Simulation summary

Ca4P2Se (Fd-3m) was studied in r2SCAN+rVV10, where its unit cell volume equals 1729 Å³ and its number of formula units Z equals 8.
LiIrSi2O6 (R3) was studied in SOGGA, where its unit cell volume (hexagonal axes, Z = 3) equals 256.2 Å³.